- Bi3Ga2In in P3m1, #156, neutral interstitial lithium, simulation box of 24 atoms: DFT-PBE DOS within ~0.4 eV of EF 0.155 states/eV per atom
- Hf3P2 in Pnma, #62: optB86b-vdW DOS within ~0.4 eV of EF 0.442 states/eV per atom
- HfW4Zr in F-43m, #216, tungsten-site chromium, site fraction 1/16: DFT-PBEsol DOS within ~0.4 eV of EF 0.503 states/eV per atom
- Os3RuSi4 in Im-3m, #229: DFT (LDA) DOS within ~0.4 eV of EF 0.153 states/eV per atom, enthalpy of mixing ΔH_mix from the Pm-3m end members OsSi and RuSi 1.846 meV/atom
- Pa3Sb4 in I-43d, #220, protactinium-site zirconium, doped with 16.7% zirconium: WC DOS within ~0.4 eV of EF 2.080 states/eV per atom
- C7GeSn8 in P3m1, #156, biaxial ε∥ = -0.8%, (0001) plane: DFT (LDA) DOS within ~0.4 eV of EF 0.159 states/eV per atom
- NbWS4 in P-6m2, Sc substituting for Nb, 25% Sc: DFT (r2SCAN) (remark: doubtful: the average over energy may be far from the value at the Fermi level itself, and can even change the other way) DOS within ~0.4 eV of EF 0.231 states/eV per atom
- As2Cl2Co2Ni in Cm, #8: DFT-PBEsol DOS within ~0.4 eV of EF 0.526 states/eV per atom
- Ca3Pb in Pm-3m, #221: DFT (r2SCAN) (remark: doubtful) DOS within ~0.4 eV of EF 0.223 states/eV per atom
- HfZr2N3 in I4/mmm: r²SCAN+rVV10 DOS within ~0.4 eV of EF 0.282 states/eV per atom
- body-centered cubic Nb: RPBE DOS within ~0.4 eV of EF 1.339 states/eV per atom